Ti2CuZn (Fm-3m, no. 225); DFT-r2SCAN; energy above the convex hull: 61 meV/atom; cohesive energy of the solid: 3.83 eV per atom; electronic DOS g(EF): 0.79 per eV per atom; band-structure Sommerfeld coefficient γ_band: 7.48 mJ/(mol K²); calculated density: 6.24 g/cm³
NbNi5 (F-43m, no. 216); DFT-r2SCAN; energy above the convex hull: 11 meV/atom; cohesive energy of the solid: 5.13 eV per atom; electronic DOS g(EF): 0.59 per eV per atom; band-structure Sommerfeld coefficient γ_band: 8.40 mJ/(mol K²); calculated density: 9.21 g/cm³
TaRuAs (F-43m, no. 216); PET-OMAD-S (machine-learned potential); lowest zone-center optical phonon frequency (negative if imaginary): 172.7 cm^-1; isotropically averaged linear thermal expansion coefficient (TEC) at room temperature: 7.262 ppm/°C; mean Gruneisen parameter ⟨γ⟩ (300 K): 1.681; CP(T = 300 K): 71.01 J/(mol K); 298.15 K entropy: 95.37 J/(mol K)
CrB-type MoB, (100)-plane biaxial strain: +3.6%, cell clamped out of plane; PBEsol+DMFT; Sommerfeld coefficient γ: 2.740 mJ/(mol K²); vs measured: unstrained MoB (phase not stated): Sommerfeld coefficient 2.32 mJ/(mol K²)
YCoGe2 (Cmcm, no. 63); DFT-r2SCAN; heat capacity at constant pressure (T = 300 K): 96.4 J/(mol K); heat capacity per unit mass at room temperature: 0.329 J g⁻¹ K⁻¹; electronic heat capacity: 1.2 J/(mol K)
NiPtP4 (P21/c, no. 14), element: Pt; r²SCAN, harmonic, at constant volume; molar heat capacity at constant volume at 298 K (harmonic, r²SCAN): 123.6 J/(mol K)
TiCoCu (Cmcm); DFT-r2SCAN; energy above the convex hull: 64 meV/atom; cohesive energy of the solid: 4.64 eV per atom; electronic DOS g(EF): 0.28 per eV per atom; band-structure Sommerfeld coefficient γ_band: 1.95 mJ/(mol K²); calculated density: 7.51 g/cm³
6H-Ba3NiRu2O9; r²SCAN+U; vib. entropy (50 K): 28 J/(mol K); vib. entropy (100 K): 100 J/(mol K); vib. entropy (200 K): 240 J/(mol K); vib. entropy (298 K): 352 J/(mol K); vib. entropy (600 K): 585 J/(mol K); vib. entropy (1000 K): 770 J/(mol K)
a-ZnSnO3; r²SCAN+rVV10 (remark: a learned potential made the glass); phonon entropy Sph (T = 300 K): 2.55 k_B per atom; zero-point energy (ZPE): 64.0 meV/atom
La2NiBi4 (P-4m2, no. 115); r²SCAN+rVV10; energy above the convex hull: 9 meV/atom; cohesive energy of the solid: 4.12 eV per atom; electronic DOS g(EF): 0.51 per eV per atom; band-structure Sommerfeld coefficient γ_band: 8.40 mJ/(mol K²); calculated density: 9.52 g/cm³; E_form (SOC): -0.751 eV per atom
NiPd14Pt (Amm2, no. 38); DFT-r2SCAN; energy above the convex hull: 25 meV/atom; cohesive energy of the solid: 4.23 eV per atom; electronic DOS g(EF): 1.16 per eV per atom; band-structure Sommerfeld coefficient γ_band: 43.8 mJ/(mol K²); calculated density: 12.21 g/cm³; E_form (SOC): 0.007 eV per atom
K2TaNbO6 (R3m, no. 160); DFT-PBEsol; lowest zone-center optical phonon frequency (negative if imaginary): 115.7 cm^-1; isotropically averaged linear thermal expansion coefficient (TEC) at room temperature: 2.047 ppm/°C; mean Gruneisen parameter ⟨γ⟩ (300 K): 0.369; CP(T = 300 K): 201.7 J/(mol K); 298.15 K entropy: 212.4 J/(mol K)
KPbMn2Br8 (P-3, no. 147); r²SCAN+U+rVV10; energy above the convex hull: 123 meV/atom; electronic DOS g(EF): 0.15 per eV per atom; band-structure Sommerfeld coefficient γ_band: 4.2 mJ/(mol K²); calculated density: 4.20 g/cm³; E_form (SOC): -1.093 eV per atom
In4AsSb3 (P-4m2, no. 115); PET-OMAD-S (machine-learned potential); lowest zone-center optical phonon frequency (negative if imaginary): 38.01 cm^-1; isotropically averaged linear thermal expansion coefficient (TEC) at room temperature: 4.986 ppm/°C; mean Gruneisen parameter ⟨γ⟩ (300 K): 0.537; CP(T = 300 K): 193.28 J/(mol K); 298.15 K entropy: 345.68 J/(mol K)
CoTi4(PO4)6 (R-3, no. 148); r²SCAN+U; vib. entropy (50 K): 32 J/(mol K); vib. entropy (100 K): 122 J/(mol K); vib. entropy (200 K): 343 J/(mol K); vib. entropy (298 K): 539 J/(mol K); vib. entropy (600 K): 1001 J/(mol K); vib. entropy (1000 K): 1407 J/(mol K)
K4ZnSeS2 (P-1, no. 2); r²SCAN, quasi-harmonic to first order, at constant pressure, with the electrons' part, if any; Cp(300 K) from r2SCAN: 196.8 J/(mol K)